crystal & space group & functional & E above hull [meV atom⁻¹] & density ρ [g/cm^3] & net magnetic moment excluding 4f moments [μB per formula unit] \\
\hline
Rb$_{4}$Sm$_{3}$PuS$_{8}$ (rubidium samarium plutonium sulfide) & R$\bar{3}$m, #166 & r²SCAN+rVV10 & 0.0 & 4.76 & 5 \\